Calculated properties

crystal; space group; method; result
rhombohedral YTlTe2; R-3m; r2SCAN+rVV10 and r2SCAN; "electron Fröhlich coupling constant 1.83; electron polaron stabilization energy 31 meV; valence-band Fröhlich constant 0.824; hole-polaron binding energy E_b 14 meV; hole polaron effective mass 0.24 m0; mean LO phonon frequency ω_LO 17 meV"
NbOBr2; C2; r2SCAN+rVV10 and r2SCAN; "electron Fröhlich coupling constant 1.94; electron polaron stabilization energy 90 meV; polaronic electron mass 1.7 m0; valence-band Fröhlich constant 5.31; mean LO phonon frequency ω_LO 49 meV"
zinc-blende GeSi; -; r2SCAN; "electron Fröhlich coupling constant 0.000; electron polaron stabilization energy 0.023 meV; polaronic electron mass 0.28 m0; valence-band Fröhlich constant 0.000; hole-polaron binding energy E_b 0.022 meV; hole polaron effective mass 0.28 m0"
Er(OH)2Cl; P21/m; r2SCAN+rVV10 and r2SCAN; "electron Fröhlich coupling constant 3.37; electron polaron stabilization energy 169 meV; polaronic electron mass 2.1 m0; valence-band Fröhlich constant 4.42; hole-polaron binding energy E_b 226 meV; mean LO phonon frequency ω_LO 48 meV"
YAgSe2; P-421m; r2SCAN; "electron Fröhlich coupling constant 0.985; electron polaron stabilization energy 27 meV; polaronic electron mass 0.47 m0; valence-band Fröhlich constant 1.18; hole-polaron binding energy E_b 32 meV; hole polaron effective mass 0.70 m0"
monoclinic TeO2; C2/c; r2SCAN+rVV10 and r2SCAN; "electron Fröhlich coupling constant 1.30; electron polaron stabilization energy 90 meV; polaronic electron mass 0.68 m0; valence-band Fröhlich constant 1.87; hole-polaron binding energy E_b 131 meV; hole polaron effective mass 1.6 m0"
tetragonal TiZr3O8; I-42m; r2SCAN; "electron Fröhlich coupling constant 4.64; electron polaron stabilization energy 346 meV; valence-band Fröhlich constant 3.31; hole-polaron binding energy E_b 240 meV; hole polaron effective mass 4.0 m0; mean LO phonon frequency ω_LO 69 meV"
trigonal CdMgS2; P3m1; r2SCAN; "electron Fröhlich coupling constant 0.754; electron polaron stabilization energy 32 meV; polaronic electron mass 0.26 m0; valence-band Fröhlich constant 1.67; hole-polaron binding energy E_b 73 meV; hole polaron effective mass 1.8 m0"
U3O8(OH)2; P-1; r2SCAN; "electron Fröhlich coupling constant 8.68; valence-band Fröhlich constant 4.88; hole-polaron binding energy E_b 340 meV; mean LO phonon frequency ω_LO 65 meV"
NaLa2(CO3)3F; P-6m2; r2SCAN; "electron Fröhlich coupling constant 7.23; valence-band Fröhlich constant 6.82; mean LO phonon frequency ω_LO 53 meV"
La2Zr2O7; Fd-3m; r2SCAN; "electron Fröhlich coupling constant 2.97; electron polaron stabilization energy 219 meV; polaronic electron mass 2.3 m0; mean LO phonon frequency ω_LO 71 meV"
avogadrite (KBF4); Pnma; r2SCAN; "electron Fröhlich coupling constant 6.42; mean LO phonon frequency ω_LO 32 meV"